DFT results

1. SbPO$_{4}$ in No. 11, p-type carriers: r²SCAN + SOC S at carrier concentration 1e+18 cm⁻³ and T = 600 K 670 μV/K, S at carrier concentration 1e+19 cm⁻³ and T = 600 K 473 μV/K, S at carrier concentration 1e+20 cm⁻³ and T = 600 K 280 μV/K, S at carrier concentration 1e+21 cm⁻³ and T = 600 K 124 μV/K
2. LiIrSn$_{4}$ in No. 140, p-type carriers: r²SCAN + SOC (remark: The undoped crystal's own electrons and holes change the coefficient by 10 μV/K or more up to 10²¹ per cm³ at 300 K, up to 10²¹ at 600 K and up to 10²¹ at 900 K, and the second set's often at heavier doping and lower temperature too. Those values, of which some even have their sign reversed, hang on the overlap, and on giving electrons and holes the same relaxation time. HSE06 gives these bands no gap) S at carrier concentration 1e+18 cm⁻³ and T = 600 K -18 μV/K, S at carrier concentration 1e+19 cm⁻³ and T = 600 K -18 μV/K, S at carrier concentration 1e+20 cm⁻³ and T = 600 K -13 μV/K, S at carrier concentration 1e+21 cm⁻³ and T = 600 K 27 μV/K
3. BiMg$_{2}$AlO$_{6}$ in No. 146, p-type carriers: r²SCAN + SOC S at carrier concentration 1e+18 cm⁻³ and T = 600 K 848 μV/K, S at carrier concentration 1e+19 cm⁻³ and T = 600 K 650 μV/K, S at carrier concentration 1e+20 cm⁻³ and T = 600 K 451 μV/K, S at carrier concentration 1e+21 cm⁻³ and T = 600 K 256 μV/K
4. LuHCl in No. 166, n-type carriers: r²SCAN + SOC (remark: The undoped crystal's own electrons and holes change the coefficient by 10 μV/K or more up to 10²¹ per cm³ at 300 K, up to 10²¹ at 600 K and up to 10²¹ at 900 K, and the second set's often at heavier doping and lower temperature too. Those values hang on the overlap, and on giving electrons and holes the same relaxation time. r2SCAN can close a real gap. HSE06 gives these bands no gap) S at carrier concentration 1e+18 cm⁻³ and T = 600 K -32 μV/K, S at carrier concentration 1e+19 cm⁻³ and T = 600 K -32 μV/K, S at carrier concentration 1e+20 cm⁻³ and T = 600 K -34 μV/K, S at carrier concentration 1e+21 cm⁻³ and T = 600 K -37 μV/K
5. LaAlGe in No. 109, n-type carriers: r²SCAN + SOC (remark: The undoped crystal's own electrons and holes change the coefficient by 10 μV/K or more up to 10²⁰ per cm³ at 300 K, up to 10²¹ at 600 K and up to 10²¹ at 900 K, and the second set's often at heavier doping and lower temperature too. Those values, of which some even have their sign reversed, hang on the overlap, and on giving electrons and holes the same relaxation time. r2SCAN can close a real gap. HSE06 gives these bands no gap) S at carrier concentration 1e+18 cm⁻³ and T = 600 K 1 μV/K, S at carrier concentration 1e+19 cm⁻³ and T = 600 K -1 μV/K, S at carrier concentration 1e+20 cm⁻³ and T = 600 K -18 μV/K, S at carrier concentration 1e+21 cm⁻³ and T = 600 K -73 μV/K
6. AgInGeSe4 in I-4, holes: HSE06 + SOC S at carrier concentration 1e+18 cm⁻³ and T = 600 K 672 μV/K, S at carrier concentration 1e+19 cm⁻³ and T = 600 K 476 μV/K, S at carrier concentration 1e+20 cm⁻³ and T = 600 K 300 μV/K, S at carrier concentration 1e+21 cm⁻³ and T = 600 K 157 μV/K
7. K$_{2}$Cd(SeO$_{3}$)$_{2}$ in No. 166, n-type carriers: r²SCAN + SOC S at carrier concentration 1e+18 cm⁻³ and T = 600 K -600 μV/K, S at carrier concentration 1e+19 cm⁻³ and T = 600 K -404 μV/K, S at carrier concentration 1e+20 cm⁻³ and T = 600 K -229 μV/K, S at carrier concentration 1e+21 cm⁻³ and T = 600 K -131 μV/K
8. CaMgSn in No. 62, p-type carriers: r²SCAN + SOC (remark: The undoped crystal's own electrons and holes change the coefficient by 10 μV/K or more up to 10²⁰ per cm³ at 300 K, up to 10²⁰ at 600 K and up to 10²⁰ at 900 K, and the second set's often at heavier doping and lower temperature too. Those values, of which some even have their sign reversed, hang on the overlap, and on giving electrons and holes the same relaxation time. r2SCAN can close a real gap. HSE06 gives these bands no gap) S at carrier concentration 1e+18 cm⁻³ and T = 600 K -38 μV/K, S at carrier concentration 1e+19 cm⁻³ and T = 600 K -32 μV/K, S at carrier concentration 1e+20 cm⁻³ and T = 600 K 31 μV/K, S at carrier concentration 1e+21 cm⁻³ and T = 600 K 50 μV/K
9. olivine LiInGeO$_{4}$, n-type carriers: HSE06 + SOC S at carrier concentration 1e+18 cm⁻³ and T = 600 K -446 μV/K, S at carrier concentration 1e+19 cm⁻³ and T = 600 K -253 μV/K, S at carrier concentration 1e+20 cm⁻³ and T = 600 K -93 μV/K
10. CaAlB$_{3}$O$_{7}$ in No. 67, p-type carriers: HSE06 + SOC S at carrier concentration 1e+18 cm⁻³ and T = 600 K 800 μV/K, S at carrier concentration 1e+19 cm⁻³ and T = 600 K 602 μV/K, S at carrier concentration 1e+20 cm⁻³ and T = 600 K 404 μV/K, S at carrier concentration 1e+21 cm⁻³ and T = 600 K 204 μV/K
11. NbTe4 in P4/mcc, electrons: HSE06 + SOC S at carrier concentration 1e+18 cm⁻³ and T = 600 K -11 μV/K, S at carrier concentration 1e+19 cm⁻³ and T = 600 K -11 μV/K, S at carrier concentration 1e+20 cm⁻³ and T = 600 K -11 μV/K, S at carrier concentration 1e+21 cm⁻³ and T = 600 K -6 μV/K
12. C$_{12}$H$_{6}$N$_{4}$O$_{2}$Zn in No. 7, n-type carriers: HSE06 + SOC S at carrier concentration 1e+18 cm⁻³ and T = 600 K -736 μV/K, S at carrier concentration 1e+19 cm⁻³ and T = 600 K -538 μV/K, S at carrier concentration 1e+20 cm⁻³ and T = 600 K -338 μV/K, S at carrier concentration 1e+21 cm⁻³ and T = 600 K -131 μV/K
13. Ba$_{3}$TiS$_{5}$ in No. 140, n-type carriers: HSE06 + SOC S at carrier concentration 1e+18 cm⁻³ and T = 600 K -680 μV/K, S at carrier concentration 1e+19 cm⁻³ and T = 600 K -482 μV/K, S at carrier concentration 1e+20 cm⁻³ and T = 600 K -287 μV/K, S at carrier concentration 1e+21 cm⁻³ and T = 600 K -98 μV/K
14. BaSr2Te3 in P-3m1, holes: r²SCAN + SOC S at carrier concentration 1e+18 cm⁻³ and T = 600 K 561 μV/K, S at carrier concentration 1e+19 cm⁻³ and T = 600 K 364 μV/K, S at carrier concentration 1e+20 cm⁻³ and T = 600 K 178 μV/K
15. C16H16N2O10Zn in P1, electrons: r²SCAN + SOC S at carrier concentration 1e+18 cm⁻³ and T = 600 K -688 μV/K, S at carrier concentration 1e+19 cm⁻³ and T = 600 K -490 μV/K, S at carrier concentration 1e+20 cm⁻³ and T = 600 K -292 μV/K, S at carrier concentration 1e+21 cm⁻³ and T = 600 K -95 μV/K
16. Ba$_{2}$Zn$_{2}$ClF$_{7}$ in No. 11, n-type carriers: r²SCAN + SOC S at carrier concentration 1e+18 cm⁻³ and T = 600 K -508 μV/K, S at carrier concentration 1e+19 cm⁻³ and T = 600 K -312 μV/K, S at carrier concentration 1e+20 cm⁻³ and T = 600 K -135 μV/K
17. PrAgSn in No. 186, p-type carriers: r²SCAN + SOC (remark: The undoped crystal's own electrons and holes change the coefficient by 10 μV/K or more up to 10²⁰ per cm³ at 300 K, up to 10²⁰ at 600 K and up to 10²⁰ at 900 K, and the second set's often at heavier doping and lower temperature too. Those values, of which some even have their sign reversed, hang on the overlap, and on giving electrons and holes the same relaxation time. r2SCAN can close a real gap. In the DFT code and without spin-orbit coupling, HSE06 gives these bands no gap) S at carrier concentration 1e+18 cm⁻³ and T = 600 K -30 μV/K, S at carrier concentration 1e+19 cm⁻³ and T = 600 K -30 μV/K, S at carrier concentration 1e+20 cm⁻³ and T = 600 K -25 μV/K, S at carrier concentration 1e+21 cm⁻³ and T = 600 K 35 μV/K
18. Hf$_{2}$N$_{2}$S in No. 71, p-type carriers: HSE06 + SOC S at carrier concentration 1e+18 cm⁻³ and T = 600 K 573 μV/K, S at carrier concentration 1e+19 cm⁻³ and T = 600 K 376 μV/K, S at carrier concentration 1e+20 cm⁻³ and T = 600 K 189 μV/K, S at carrier concentration 1e+21 cm⁻³ and T = 600 K 44 μV/K
19. BaAg$_{2}$SnSe$_{2}$S$_{2}$ in No. 5, p-type carriers: r²SCAN + SOC (remark: The undoped crystal's own electrons and holes change the coefficient by 10 μV/K or more up to 10¹⁸ per cm³ at 900 K, and the second set's often at heavier doping and lower temperature too. Those values hang on the gap, and on giving electrons and holes the same relaxation time. r2SCAN usually makes a gap too narrow. HSE06 gives these bands a gap of 1.14 eV) S at carrier concentration 1e+18 cm⁻³ and T = 600 K 480 μV/K, S at carrier concentration 1e+19 cm⁻³ and T = 600 K 290 μV/K, S at carrier concentration 1e+20 cm⁻³ and T = 600 K 119 μV/K
20. spinel MgSc$_{2}$Se$_{4}$ in No. 227, p-type carriers: r²SCAN + SOC S at carrier concentration 1e+18 cm⁻³ and T = 600 K 606 μV/K, S at carrier concentration 1e+19 cm⁻³ and T = 600 K 408 μV/K, S at carrier concentration 1e+20 cm⁻³ and T = 600 K 219 μV/K, S at carrier concentration 1e+21 cm⁻³ and T = 600 K 79 μV/K
21. BaB$_{2}$S$_{4}$ in No. 9, p-type carriers: HSE06 + SOC S at carrier concentration 1e+18 cm⁻³ and T = 600 K 775 μV/K, S at carrier concentration 1e+19 cm⁻³ and T = 600 K 576 μV/K, S at carrier concentration 1e+20 cm⁻³ and T = 600 K 378 μV/K, S at carrier concentration 1e+21 cm⁻³ and T = 600 K 183 μV/K
22. Ti$_{3}$GaC$_{2}$ in No. 194, p-type carriers: r²SCAN + SOC (remark: The undoped crystal's own electrons and holes change the coefficient by 10 μV/K or more up to 10²¹ per cm³ at 300 K, up to 10²¹ at 600 K and up to 10²¹ at 900 K, and the second set's often at heavier doping and lower temperature too. Those values hang on the overlap, and on giving electrons and holes the same relaxation time. r2SCAN can close a real gap. HSE06 gives these bands no gap) S at carrier concentration 1e+18 cm⁻³ and T = 600 K 21 μV/K, S at carrier concentration 1e+19 cm⁻³ and T = 600 K 21 μV/K, S at carrier concentration 1e+20 cm⁻³ and T = 600 K 21 μV/K, S at carrier concentration 1e+21 cm⁻³ and T = 600 K 19 μV/K
23. ordered ZnSn$_{0.5}$Ge$_{0.5}$N$_{2}$ in No. 82, p-type carriers: HSE06 + SOC S at carrier concentration 1e+18 cm⁻³ and T = 600 K 737 μV/K, S at carrier concentration 1e+19 cm⁻³ and T = 600 K 539 μV/K, S at carrier concentration 1e+20 cm⁻³ and T = 600 K 342 μV/K, S at carrier concentration 1e+21 cm⁻³ and T = 600 K 158 μV/K
24. Ca5Mo2N7 in P-1, holes: HSE06 + SOC S at carrier concentration 1e+18 cm⁻³ and T = 600 K 705 μV/K, S at carrier concentration 1e+19 cm⁻³ and T = 600 K 507 μV/K, S at carrier concentration 1e+20 cm⁻³ and T = 600 K 307 μV/K, S at carrier concentration 1e+21 cm⁻³ and T = 600 K 94 μV/K
25. LaZnSn in No. 194, n-type carriers: r²SCAN + SOC (remark: The undoped crystal's own electrons and holes change the coefficient by 10 μV/K or more up to 10²¹ per cm³ at 300 K, up to 10²¹ at 600 K and up to 10²¹ at 900 K, and the second set's often at heavier doping and lower temperature too. Those values hang on the overlap, and on giving electrons and holes the same relaxation time. r2SCAN can close a real gap. HSE06 gives these bands no gap) S at carrier concentration 1e+18 cm⁻³ and T = 600 K -38 μV/K, S at carrier concentration 1e+19 cm⁻³ and T = 600 K -38 μV/K, S at carrier concentration 1e+20 cm⁻³ and T = 600 K -39 μV/K, S at carrier concentration 1e+21 cm⁻³ and T = 600 K -32 μV/K
26. Ba3YScS6 in R-3c, electrons: r²SCAN + SOC S at carrier concentration 1e+18 cm⁻³ and T = 600 K -707 μV/K, S at carrier concentration 1e+19 cm⁻³ and T = 600 K -509 μV/K, S at carrier concentration 1e+20 cm⁻³ and T = 600 K -309 μV/K, S at carrier concentration 1e+21 cm⁻³ and T = 600 K -99 μV/K
27. ordered Hg$_{0.2}$Cd$_{0.8}$Te in No. 160, n-type carriers: HSE06 + SOC S at carrier concentration 1e+18 cm⁻³ and T = 600 K -261 μV/K, S at carrier concentration 1e+19 cm⁻³ and T = 600 K -106 μV/K
28. cubic LiZnSb, p-type carriers: r²SCAN + SOC (remark: The undoped crystal's own electrons and holes change the coefficient by 10 μV/K or more up to 10¹⁸ per cm³ at 900 K, and the second set's often at heavier doping and lower temperature too. Those values hang on the gap, and on giving electrons and holes the same relaxation time. r2SCAN usually makes a gap too narrow. HSE06 gives these bands a gap of 1.17 eV) S at carrier concentration 1e+18 cm⁻³ and T = 600 K 483 μV/K, S at carrier concentration 1e+19 cm⁻³ and T = 600 K 290 μV/K, S at carrier concentration 1e+20 cm⁻³ and T = 600 K 128 μV/K
29. Cu2CdSiTe2S2 in C2, holes: HSE06 + SOC S at carrier concentration 1e+18 cm⁻³ and T = 600 K 553 μV/K, S at carrier concentration 1e+19 cm⁻³ and T = 600 K 361 μV/K, S at carrier concentration 1e+20 cm⁻³ and T = 600 K 205 μV/K, S at carrier concentration 1e+21 cm⁻³ and T = 600 K 114 μV/K
30. Zn$_{2}$GaO$_{2}$N in No. 36, n-type carriers: r²SCAN + SOC S at carrier concentration 1e+18 cm⁻³ and T = 600 K -372 μV/K, S at carrier concentration 1e+19 cm⁻³ and T = 600 K -186 μV/K, S at carrier concentration 1e+20 cm⁻³ and T = 600 K -60 μV/K
31. Rb$_{3}$CuO$_{2}$ in No. 14, p-type carriers: HSE06 + SOC (remark: The holes are so heavy that they may hop rather than move in bands, which the calculation assumes) S at carrier concentration 1e+18 cm⁻³ and T = 600 K 832 μV/K, S at carrier concentration 1e+19 cm⁻³ and T = 600 K 633 μV/K, S at carrier concentration 1e+20 cm⁻³ and T = 600 K 435 μV/K, S at carrier concentration 1e+21 cm⁻³ and T = 600 K 237 μV/K
32. InSbS in No. 8, n-type carriers: HSE06 + SOC S at carrier concentration 1e+18 cm⁻³ and T = 600 K -461 μV/K, S at carrier concentration 1e+19 cm⁻³ and T = 600 K -273 μV/K, S at carrier concentration 1e+20 cm⁻³ and T = 600 K -132 μV/K, S at carrier concentration 1e+21 cm⁻³ and T = 600 K -66 μV/K